rhombohedral AgCdF3 (R3c) | HSE06 hybrid DFT | calculated bandgap: 3.13 eV
tetragonal ordered Mg0.5Zn0.5S (P-4m2), T = 300 K | r2SCAN meta-GGA | cubic anharmonic force as a percentage of the harmonic force at classical thermal displacements: 20 | percentage of the inverse lifetime of heat-carrying phonons due to four-phonon collisions: 9 | percentage of κ_lat carried by phonon coherences: 1